DFT results

NiRu2Pt8 in C2/m | r2SCAN meta-GGA | N_3d(EF) of Ni in states/(eV·Ni atom): 0.94 | N_4d(EF) of Ru in states/(eV·Ru atom): 1.66 | N_5d(EF) of Pt in states/(eV·Pt atom): 0.96
Y6BiAs2P3 in C2/m, no. 12 | r2SCAN meta-GGA | N_4d(EF) of Y in states/(eV·Y atom): 0.12 | N_6s(EF) of Bi in states/(eV·Bi atom): 0.00 | N_6p(EF) of Bi in states/(eV·Bi atom): 0.18 | N_4s(EF) of As in states/(eV·As atom): 0.00 | N_4p(EF) of As in states/(eV·As atom): 0.073 | N_3p(EF) of P in states/(eV·P atom): 0.061
HfMnNi6 in P63/mmc, no. 194 | r2SCAN meta-GGA | N_5d(EF) of Hf in states/(eV·Hf atom): 0.26 | N_3d(EF) of Mn in states/(eV·Mn atom): 0.39 | N_3d(EF) of Ni in states/(eV·Ni atom): 0.67
Sc11Pt4Au9 in Cmmm, no. 65 | r2SCAN meta-GGA | N_3d(EF) of Sc in states/(eV·Sc atom): 0.82 | N_5d(EF) of Pt in states/(eV·Pt atom): 0.12 | N_5d(EF) of Au in states/(eV·Au atom): 0.089